DFT results

* zinc-blende CdS (No. 216), Fe at an interstitial site: DFT-HSE06 (remark: further charges may be stable) double donor level (+2/+1) above E$_v$ 1.77 eV, double donor level (+2/+1) below E$_c$ 0.34 eV
* weberite-type Na$_2$Te$_2$O$_7$: r2SCAN shifted to the HSE06 gap computed absorption onset relative to the band gap 0.55 eV, absorption threshold for vertical transitions at α = 10 μm⁻¹ 4.43 eV, direct-transition absorption coefficient α(589 nm) 0.00 per μm, ideal solar cell efficiency for a 0.5 μm thick absorber with direct absorption only 2.2 %
* Mo2 O8 Zr1 (No. 12), antisite Zr on the Mo sublattice, growth conditions most conducive to defect formation: r2SCAN+rVV10 with HSE06 band edges energy of formation for net charge +1 with the electron chemical potential at the VBM 2.79 eV, energy of formation for net charge -1 with the electron chemical potential at the VBM 6.36 eV
* rutile SnO2 (P42/mnm), Ga on Sn's site next to Ga on Sn's site: PBE0 (remark: the host may rearrange around Ga_Sn–Ga_Sn(+1)) donor level (+1/0) above E$_v$ 0.69 eV
* As2 Be2 Mg1 (No. 164): DFT-r2SCAN α$_e$ 0.524, electron polaron binding energy 21 meV, m*$_{pol}$ (electron) 0.34 m0, hole Fröhlich parameter α$_h$ 0.684, polaronic binding energy of a hole 28 meV, h⁺ polaron eff. mass 0.69 m0
* F2 Li5 O4 P1 (No. 38): DFT-r2SCAN m$_h$* along b 1.3 m0, c-axis hole effective mass 8.8 m0, effective mass of holes in the a direction 19 m0
* ScZrInGa (P4mm), (110) surface, 4.3 Å film: DFT-r2SCAN surface formation energy 1.22 J m-2
* Cu1 Ir3 (No. 123): DFT-HSE06 Debye temperature derived from elastic moduli 405.1 K
* Mn7 N2 Zn1(101) (No. 123), top layer half a layer of MnZn, then Mn$_2$N: DFT-r2SCAN local magnetic moment of the topmost Mn atoms 3.55 μB
* amorphous Ge15Se85: r2SCAN+rVV10 (remark: a learned potential made the glass) average Born effective charge of Ge 2.39 e, average Born effective charge of Se -0.42 e
* K3MgIn3Cl8 (R-3m): r2SCAN+rVV10 shifted to the HSE06 gap refractive index extrapolated to infinite wavelength 1.79, ε$_{inf}$ 3.19, refractive index at a wavelength of 589 nm 1.84, zero-frequency electronic birefringence Δn(0) 0.033, optical anisotropy Δn (589 nm) 0.032, ν$_d$ 19
* Ag3 Ti2 (No. 139): PBEsol+DMFT maximum long-time d-shell magnetic moment in the paramagnetic phase 0.663 μB, maximum short-time (τ = 0) d-shell moment 1.792 μB, ratio of the quasiparticle effective mass to the band mass 1.631
* F5 K1 Li1 Tm1 (No. 14): DFT-r2SCAN electron effective mass along [010] 0.59 m0, electron effective mass along a direction 9° from the reciprocal axis c* 0.61 m0, electron effective mass at 9° from the a axis 0.65 m0
* Hg1 Te5 Zn4 (No. 119), under an applied pressure of 8 GPa: DFT-HSE06 computed band gap 2.11 eV
* amorphous Zr61Ta33Nb6 oxide: r2SCAN+rVV10 (remark: a learned potential made the glass; this method failed its lab check; its conductivities tend to be low) vibrational thermal conductivity at 100 K in the Allen–Feldman model 0.421 W/mK, vibrational thermal conductivity at 150 K in the Allen–Feldman model 0.593 W/mK, vibrational thermal conductivity at 200 K in the Allen–Feldman model 0.720 W/mK, vibrational thermal conductivity at 250 K in the Allen–Feldman model 0.811 W/mK, vibrational thermal conductivity at 400 K in the Allen–Feldman model 0.961 W/mK, vibrational thermal conductivity at 500 K in the Allen–Feldman model 1.01 W/mK
* NbPdGa (I4mm): DFT-r2SCAN optical dielectric constant (real part, 633 nm) 3.4, imaginary part of the dielectric function at 633 nm 23
* Ga12 La4 Pd1 (No. 229): DFT-r2SCAN shear modulus G 51.7 GPa, E 126 GPa, Poisson ratio (ν) 0.22, density 7.06 g/cm³, bulk modulus B 75.4 GPa, elastic anisotropy index Aᵁ 0.04
* BiInAl2S6 (C2/c), holes: HSE06 with spin–orbit coupling thermoelectric power (TEP) at 300 K with doping of 1e+18 per cubic centimetre 510 uV/K, thermoelectric power (TEP) at 300 K with doping of 1e+19 per cubic centimetre 314 uV/K, thermoelectric power (TEP) at 300 K with doping of 1e+20 per cubic centimetre 137 uV/K, thermoelectric power (TEP) at 300 K with doping of 1e+21 per cubic centimetre 31 uV/K
* Cu1 La2 Rh3 Si4 (No. 115): DFT-r2SCAN bare Drude plasma energy 4.13 eV, minimum unscreened ħω_p over polarizations 2.45 eV, lowest-energy plasmon 15.54 eV, −ε′/ε″ (633 nm) 0.36, solar-weighted absorptance of an optically thick sample 39 %, visible light transmittance of a 10 nm film 40 %
* Fr3PdF7 (P4/mbm): DFT-r2SCAN mean atomic volume 21.5 Å³/atom
* BaMg2Zn6 (Immm): DFT-r2SCAN width of the hyperbolic region 0.00 eV, mean interband ε″ (800–2500 nm) 43
* Cl1 I3 Rb2 Zn1 (No. 71): DFT (LDA) ΔH$_f$ -1.58 eV per atom
* InPO$_4$·H$_2$O (No. 2), n-type carriers: HSE06 with spin–orbit coupling thermoelectric power (TEP) at 600 K with doping of 1e+18 per cubic centimetre -485 uV/K, thermoelectric power (TEP) at 600 K with doping of 1e+19 per cubic centimetre -290 uV/K, thermoelectric power (TEP) at 600 K with doping of 1e+20 per cubic centimetre -118 uV/K
* Cu3 Ga1 Y4 (No. 166): DFT-r2SCAN bare Drude plasma energy 3.78 eV, minimum unscreened ħω_p over polarizations 3.72 eV, lowest-energy plasmon 12.37 eV, −ε′/ε″ (633 nm) 0.02, solar-weighted absorptance of an optically thick sample 45 %, visible light transmittance of a 10 nm film 38 %
* Sm2SnS5 (Pbam): DFT-r2SCAN average frequency weighted by the Sm partial VDOS 108 cm^-1, average frequency weighted by the Sn partial VDOS 135 cm^-1, average frequency weighted by the S partial VDOS 236 cm^-1
* Ag1 Cu3 (No. 166): DFT-r2SCAN interband contribution to ε$_2$ at 0.5 eV 16, interband contribution to ε$_2$ at 0.75 eV 3.6, interband contribution to ε$_2$ at 1 eV 1.6, interband contribution to ε$_2$ at 1.25 eV 0.93, interband contribution to ε$_2$ at 1.5 eV 0.62, interband contribution to ε$_2$ at 2 eV 5.7
* Rb2 Sb3 Te6 (No. 12): phonons alone in r2SCAN, at 300 K electron λ$_{mfp}$ (300 K, r2SCAN) 5.9 nm
* Imm2 Cu$_2$SnTe$_3$(010) on Ia$\bar{3}$ lutetium oxide (110): r2SCAN+rVV10 smallest cross-interface atomic separation 1.95 Å, interface dipole 0.92 eV
* Fe1 Si1 W1 (No. 216), temperature: 300: r2SCAN+rVV10 LTC in the direction of easiest heat flow at 300 K from the phonon Boltzmann equation at the r2SCAN level 40.68 W/mK, κ$_L$ (avg., isotopically pure, 300 K, r2SCAN-BTE) 41.90 W/mK, Γ$_{4ph}$/Γ$_{total}$ of heat-carrying phonons at 300 K (r2SCAN, BTE) 1.5 %, mean free path above which phonons carry half of the heat at 300 K (Boltzmann transport, r²SCAN) 163.3 nm, r2SCAN-BTE κ$_l$ ∥ a at 300 K 40.68 W/mK, r2SCAN lattice thermal conductivity κ$_L$ in the b direction at 300 K from the phonon Boltzmann equation 40.68 W/mK
* Au2 La3 Sn4 (No. 12): DFT-r2SCAN ΔH$_f$ -0.86 eV per atom
* Co1 Pt2 Zn1 (No. 123): DFT-r2SCAN size of the Zn NMR quadrupolar coupling C$_Q$ 6.44 MHz, frequency of the uppermost Zn NQR line 1.93 MHz
* Fe8 Hf1 Sc3 (No. 160): DFT-r2SCAN net spin moment 1.14 Bohr magnetons per atom